Calculated properties

K3BiSe3 in P213, at 300 K | r2SCAN+rVV10 | cutoff frequency for 50% of the phonon heat transport: 21 cm⁻¹ | cutoff frequency for 90% of the phonon heat transport: 56 cm⁻¹
cubic disodium molybdate, at 600 K | r2SCAN | cutoff frequency for 50% of the phonon heat transport: 70 cm⁻¹ | cutoff frequency for 90% of the phonon heat transport: 816 cm⁻¹
SrCu(SO4)2 in P-1, at 300 K | r2SCAN | cutoff frequency for 50% of the phonon heat transport: 62 cm⁻¹ | cutoff frequency for 90% of the phonon heat transport: 204 cm⁻¹
trigonal GaHRbSb in P3m1, at 300 K | r2SCAN+rVV10 | cutoff frequency for 50% of the phonon heat transport: 51 cm⁻¹ | cutoff frequency for 90% of the phonon heat transport: 91 cm⁻¹
monoclinic AlMgO$_5$P in P2$_1$/c, at 300 K | r2SCAN | cutoff frequency for 50% of the phonon heat transport: 75 cm⁻¹ | cutoff frequency for 90% of the phonon heat transport: 205 cm⁻¹
trigonal Y$_2$O$_2$(CN$_2$) (yttrium oxide carbodiimide) in P-3m1, at 600 K | r2SCAN | cutoff frequency for 50% of the phonon heat transport: 98 cm⁻¹ | cutoff frequency for 90% of the phonon heat transport: 197 cm⁻¹
Eu2GeOsO8 in C2, at 300 K | r2SCAN | cutoff frequency for 50% of the phonon heat transport: 53 cm⁻¹ | cutoff frequency for 90% of the phonon heat transport: 127 cm⁻¹
triclinic CuNi$_2$O$_6$Te in P1, at 300 K | r2SCAN+U | cutoff frequency for 50% of the phonon heat transport: 67 cm⁻¹ | cutoff frequency for 90% of the phonon heat transport: 137 cm⁻¹
Ti₂CaBaO₆ in Amm2, at a temperature of 300 K | r2SCAN | cutoff frequency for 50% of the phonon heat transport: 77 cm⁻¹ | cutoff frequency for 90% of the phonon heat transport: 362 cm⁻¹
monoclinic BGa$_7$N$_8$ in Cm, at 600 K | r2SCAN | cutoff frequency for 50% of the phonon heat transport: 93 cm⁻¹ | cutoff frequency for 90% of the phonon heat transport: 197 cm⁻¹
orthorhombic AsCrS$_3$ in Pnma, at 300 K | r2SCAN+rVV10 | cutoff frequency for 50% of the phonon heat transport: 84 cm⁻¹ | cutoff frequency for 90% of the phonon heat transport: 157 cm⁻¹
monoclinic N$_3$PSi in Cc, at 300 K | r2SCAN | cutoff frequency for 50% of the phonon heat transport: 112 cm⁻¹ | cutoff frequency for 90% of the phonon heat transport: 239 cm⁻¹